First-principles data

Task: estimate the the study of adsorption in HSE06 (starting from r²SCAN's structures) result for the YTiNi(001) surface (P4/nmm).
Answer: E_ads(H) from HSE06 -0.912 eV